Simulation summary

1. amorphous Al2O3, O vacancy, mean over sites: HSE06 (remark: this method failed its lab check; a learned potential made the glass; often metastable) transition level ε(0/-) measured from the VBM 5.71 eV, transition level ε(0/-) measured down from the CBM -0.25 eV
2. Ba3In2O6 (I4/mmm, tetragonal), Ba_{i}: r2SCAN with HSE06 band edges (remark: further charges may be stable) transition level ε(2+/+) measured from the VBM 2.05 eV, transition level ε(2+/+) measured down from the CBM 0.04 eV, transition level ε(+/0) measured from the VBM 2.09 eV, transition level ε(+/0) measured down from the CBM 0.01 eV
3. Dy2OS2 (Pnma, orthorhombic), V_{S}, Wyckoff position 4c at (0.4, 0.25, 0.01): DD-RSH-CAM (remark: further charges may be stable; 4f levels left out) transition level ε(2+/+) measured from the VBM 2.37 eV, transition level ε(2+/+) measured down from the CBM 1.22 eV, transition level ε(+/0) measured from the VBM 3.03 eV, transition level ε(+/0) measured down from the CBM 0.56 eV
4. Ag2MgSiS4 (I-4, tetragonal), H_{i}: r2SCAN with HSE06 band edges transition level ε(+/-) measured from the VBM 1.80 eV, transition level ε(+/-) measured down from the CBM 1.13 eV
5. Ba4Ga2O7 (P2_1/c, monoclinic), O_{i}: r2SCAN with HSE06 band edges (remark: further charges may be stable) transition level ε(+/0) measured from the VBM 0.87 eV, transition level ε(+/0) measured down from the CBM 4.17 eV, transition level ε(0/2-) measured from the VBM 2.00 eV, transition level ε(0/2-) measured down from the CBM 3.05 eV
6. Ca2Ta2O7 (C2/m, monoclinic), O_{i}: r2SCAN with HSE06 band edges transition level ε(-/2-) measured from the VBM 3.32 eV, transition level ε(-/2-) measured down from the CBM 2.93 eV
7. hexagonal BN, V_{N}-V_{B} associate: HSE06 (remark: the host may rearrange around v_B–v_N(-2)) transition level ε(-/2-) measured from the VBM 4.11 eV, transition level ε(-/2-) measured down from the CBM 1.44 eV
8. Li2CaGeO4 (I-42m, tetragonal), Ni_{Li}: HSE06 transition level ε(2+/+) measured from the VBM 0.32 eV, transition level ε(2+/+) measured down from the CBM 5.86 eV, transition level ε(+/0) measured from the VBM 3.62 eV, transition level ε(+/0) measured down from the CBM 2.55 eV